r2SCAN+U gives BaSr6Bi3Fe3O16 (space group I4mm) a unit cell volume of 890.9 Å³ and a number of formula units Z of 2.